## Ru2NbGe (I4/mmm)
r2SCAN meta-GGA results
bulk modulus B_0: 251 GPa

## Ce2W3O12 (C2/c)
r2SCAN+U results
net magnetization: 0.092 T

## IrRh2 (P-3m1)
r2SCAN meta-GGA results
intrinsic resistivity at 300 K: 5 uOhm cm

## Mg4Ag5 (Immm)
r2SCAN meta-GGA results
average net Bader charge per Mg atom: 1.50 e
average net Bader charge per Ag atom: -1.20 e

## ScPd9Sb2 (P4/mmm)
r2SCAN meta-GGA results
Drude plasma energy ħΩ_p: 2.80 eV
√⟨v_F²⟩: 3.59 ×10⁵ m/s
resistivity–mean free path product (ρλ): 24.8 ×10⁻¹⁶ Ω m²
min. plasma freq.: 1.92 eV
ω_p,max: 3.15 eV
product of resistivity and electron mean free path along the most favourable axis: 19.7 ×10⁻¹⁶ Ω m²

## K3WS4 (Pnma)
r2SCAN meta-GGA results
magnetic moment per atom: 0.0 Bohr magnetons per atom

## Sc3Ir2Ga3 (P-62m)
r2SCAN meta-GGA results
real part of the dielectric constant at a wavelength of 633 nm: -7.9
imaginary relative permittivity (2nk) at 633 nm: 16

## Cs2HfI6 (Fm-3m), electrons in the conduction band
HSE06 + spin-orbit coupling results
thermopower at 300 K for a doping level of 1e+18 cm⁻³: -670 μV K⁻¹
thermopower at 300 K for a doping level of 1e+19 cm⁻³: -472 μV K⁻¹
thermopower at 300 K for a doping level of 1e+20 cm⁻³: -276 μV K⁻¹
thermopower at 300 K for a doping level of 1e+21 cm⁻³: -90 μV K⁻¹

## AgCrTeO6 (Cc)
HSE06 hybrid DFT results
high-frequency dielectric constant ε_∞: 6.09
refraction index: 2.47
refractive index anisotropy (Δn): 0.420
normal-incidence reflectivity from ε_∞: 0.179
optical polarizability: 16.2 Å³ per formula unit

## Sc8Ti (I4/mmm)
r2SCAN meta-GGA results
closest Sc–Sc contact distance: 3.16 angstrom
Sc–Ti nearest-neighbor distance: 3.21 angstrom

## YFePt6 (P4/mmm)
r2SCAN meta-GGA results
C_abs/V of a small sphere in water (400–700 nm): 10 μm²/μm³
C_abs/V of a small sphere in water (700–1350 nm): 3.4 μm²/μm³

## GeSe2 (Fd-3m)
Boltzmann equation in r2SCAN results
remark: without scattering by electrons
anisotropy factor κ_lat(max)/κ_lat(min) at T = 300 K from the BTE with the r2SCAN meta-GGA: 1.00
smallest eigenvalue of the κ_L tensor at 300 K (r2SCAN-BTE): 2.26 W/(m·K)
direction-averaged lattice contribution to the thermal conductivity at 300 K from Boltzmann transport theory at the r2SCAN level: 2.26 W/(m·K)

## ScMgRu (Cmcm)
r2SCAN meta-GGA results
lightness (L*): 76
a* value: 1
CIELAB b*: 0.00
CIELAB chroma C*: 1

## CdGe2SiP4 (Fmm2)
r2SCAN meta-GGA results
ΔE_f: 0.0 eV per atom

## BaCaFeF7 (P2/c)
r2SCAN+U shifted to the HSE06 gap results
direct optical absorption onset E_onset at 1 μm⁻¹: 5.42 eV
calculated absorption edge offset above E_g: 0.15 eV
direct optical absorption onset E_onset at 10 μm⁻¹: 6.24 eV
direct optical absorption coefficient α at λ = 589 nm: 0.00 per μm
ideal PCE at 0.5 μm absorber thickness (direct transitions only): 0.0 %

## Sr2NpZrO6 (C2/m)
r2SCAN+U results
distance to the convex hull: 26 meV per atom
density ρ: 6.65 g/cc

## CdHg4Se3Te2 (Imm2), +0.8% biaxial strain in the (001) plane
PET-OMat-S (machine-learned potential) results
minimum optical phonon frequency ω_min at the Γ point (imaginary modes negative): 20.20 cm-1

## Ho5Os4Ge10 (P4/mbm)
r2SCAN meta-GGA results
N_5d(E_F) of Ho in states/(eV·Ho atom): 0.41
N_5d(E_F) of Os in states/(eV·Os atom): 0.92
N_4s(E_F) of Ge in states/(eV·Ge atom): 0.039
N_4p(E_F) of Ge in states/(eV·Ge atom): 0.31

## 27.5Ga2O3-25.2In2O3-47.3SnO2 glass (mol%)
r2SCAN+rVV10 results
remark: a learned potential made the glass
amorphous limit of thermal conductivity (Cahill–Pohl) at 300 K: 0.96 W/(m·K)
glass-limit thermal conductivity from Cahill's formula for T ≫ Θ_D: 1.1 W/(m·K)
P-wave velocity V_P: 5.21 km/s
transverse sound velocity: 2.66 km/s

## Ga3AlN3P (R3m)
PBEsol on HSE06 bands + spin-orbit coupling results
μ_h (⊥ c, 300 K): 96.03 cm²/(V s)
μ_h (∥ c, 300 K): 32.29 cm²/(V s)
μ_h (strain-plane average, 300 K): 96.03 cm²/(V s)
component of the hole mobility tensor normal to the strained plane at 300 K: 32.29 cm²/(V s)

## AgAlTeSe (I212121), F on Se's site
r2SCAN+rVV10 with HSE06 band edges results
free-to-bound emission linewidth at 300 K (electron capture in charge state 0): 0.33 eV

## Y3Cu2Ga (P-3m1), (01-14) slab
r2SCAN meta-GGA results
surface formation energy: 1.1 J m-2

## monolayer ZrSe3 on TaC(100)
r2SCAN+rVV10 with HSE06 band edges results
remark: the sheet didn't stay whole; this method failed a lab check: a barrier's change between two contacts, against spectra
electron barrier height: 0.335 eV
hole barrier height: 0.889 eV

## BaMgRu2O8 (P-3)
r2SCAN meta-GGA results
elastic modulus c15: 1.0 GPa